According to r2SCAN, a neutral Na vacancy in Rb5NaO2Te (P4/mmm) (36-atom cell) has an average outward displacement of the defect's nearest neighbors of 0.381 angstrom and a maximum atomic displacement in the host lattice of 0.381 angstrom.

According to r2SCAN, a neutral vacancy on the aluminum sublattice (next to 4 Al, 4 Cu and 4 Pt) in Pt3Cu2Al3 (P4mm) (32-atom cell) has an average outward displacement of the defect's nearest neighbors of -0.042 angstrom and a maximum atomic displacement in the host lattice of 0.170 angstrom.

At the r2SCAN+D3(BJ) level, a neutral vacancy on the sulfur sublattice (site 2 of 3) in ordered WS1.5Te0.5 (P2/m) (24-atom cell) shows an average outward displacement of the defect's nearest neighbors of -0.051 angstrom and a maximum atomic displacement in the host lattice of 0.074 angstrom.

At the PBEsol level, a neutral Ce vacancy in Sr2CeIrO6 (P21/c) (40-atom cell) (remark: doubtful) shows an average outward displacement of the defect's nearest neighbors of 0.122 angstrom and a maximum atomic displacement in the host lattice of 0.413 angstrom.

At the r2SCAN level, a neutral vacancy on the gallium sublattice (site 2 of 2) in ordered Ga0.375Al0.625As (Pmm2) (64-atom cell) shows an average outward displacement of the defect's nearest neighbors of -0.146 angstrom and a maximum atomic displacement in the host lattice of 0.156 angstrom.

At the r2SCAN level, a neutral gold antisite on the aluminum site (site 2 of 3) in La2Au3AgAl4 (P-4m2) (30-atom cell) shows an average outward displacement of the defect's nearest neighbors of 0.170 angstrom and a maximum atomic displacement in the host lattice of 0.175 angstrom.

According to PBEsol, a neutral manganese antisite on the palladium site (next to 2 Mn and 10 Pd) in MnPd8 (I4/mmm) (27-atom cell) has an average outward displacement of the defect's nearest neighbors of -0.016 angstrom and a maximum atomic displacement in the host lattice of 0.093 angstrom.

At the r2SCAN level, a neutral vacancy on the gallium sublattice (site 2 of 7) in Ga7As6Sb (Cm) (42-atom cell) shows an average outward displacement of the defect's nearest neighbors of -0.195 angstrom and a maximum atomic displacement in the host lattice of 0.263 angstrom.